Sc₇Ag₂Te₂ [#44]; r2SCAN meta-GGA; rigidity modulus: 33.4 GPa; modulus of elasticity in tension: 86.9 GPa; ν: 0.30; mass per unit volume: 5.08 g/cm3; bulk modulus: 72.3 GPa; Ranganathan–Ostoja-Starzewski anisotropy index: 0.58
Y₅Rh [#12]; r2SCAN meta-GGA; rigidity modulus: 27.2 GPa; modulus of elasticity in tension: 68.6 GPa; ν: 0.26; mass per unit volume: 5.22 g/cm3; bulk modulus: 46.8 GPa; Ranganathan–Ostoja-Starzewski anisotropy index: 0.35
CdIn₃SnP₅ [#20]; r²SCAN+rVV10; rigidity modulus: 33 GPa; modulus of elasticity in tension: 85 GPa
C₁₀H₁₂N₈S₂Zn [#15]; r²SCAN+rVV10; rigidity modulus: 3.8 GPa; modulus of elasticity in tension: 10.5 GPa; ν: 0.36; mass per unit volume: 1.62 g/cm3; bulk modulus: 10.4 GPa; Ranganathan–Ostoja-Starzewski anisotropy index: 3.0
CsCl-type CaPd; r2SCAN meta-GGA; rigidity modulus: 22.7 GPa; modulus of elasticity in tension: 60.6 GPa; ν: 0.33; mass per unit volume: 5.65 g/cm3; bulk modulus: 61.2 GPa; Ranganathan–Ostoja-Starzewski anisotropy index: 0.27
La2PtAl [Amm2]; r2SCAN meta-GGA; rigidity modulus: 10.6 GPa; modulus of elasticity in tension: 30.2 GPa; ν: 0.42; mass per unit volume: 7.64 g/cm3; bulk modulus: 62.1 GPa; Ranganathan–Ostoja-Starzewski anisotropy index: 5.6
Sr₃Ge₂O₇ [#11]; r²SCAN+rVV10; rigidity modulus: 22 GPa; modulus of elasticity in tension: 57 GPa
Ag₂InAlTe₄ [#31]; r2SCAN meta-GGA; rigidity modulus: 15 GPa; modulus of elasticity in tension: 40 GPa
Na₂W₂O₇ [#36]; r2SCAN meta-GGA; rigidity modulus: 48.3 GPa; modulus of elasticity in tension: 122 GPa; ν: 0.27; mass per unit volume: 6.32 g/cm3; bulk modulus: 74.4 GPa; Ranganathan–Ostoja-Starzewski anisotropy index: 3.2
BaAgGaF₆ [#149]; r2SCAN meta-GGA; rigidity modulus: 12.9 GPa; modulus of elasticity in tension: 36.0 GPa; ν: 0.39; mass per unit volume: 4.68 g/cm3; bulk modulus: 51.9 GPa; Ranganathan–Ostoja-Starzewski anisotropy index: 2.9
Li4CrO5 [C2/c]; r²SCAN+rVV10; rigidity modulus: 41 GPa; modulus of elasticity in tension: 105 GPa
CdV₂O₆ [#64]; r²SCAN+D4; rigidity modulus: 30.1 GPa; modulus of elasticity in tension: 72.1 GPa